First-principles data

r²SCAN+rVV10 run on CoMn3Sb5 (P3m1, trigonal) finished: unit-cell volume = 1342 Å³, number of atoms in the cell = 63, volume per atom = 21.30 Å³
DFT-LDA run on InNi3Zn2 (R-3m, rhombohedral) finished: volume of the conventional unit cell (hexagonal axes) = 242.6 Å³, number of formula units Z = 3, volume per atom = 13.48 Å³
r²SCAN run on LiO8W4 (P-4, tetragonal) finished: unit cell volume = 136.1 Å³, number of atoms in the cell = 13
optB88-vdW run on Pt2Ga3Sn (R3m) finished: unit cell volume (hexagonal axes, Z = 3) = 361.1 Å³, volume per atom = 20.06 Å³